First-principles data

r2SCAN, against HSE06's band edges gives the point defect C_{N} in CdGaON (Pca2₁) a defect emission peak energy of 0.91 eV and a classical barrier for nonradiative carrier capture of 0.55 eV.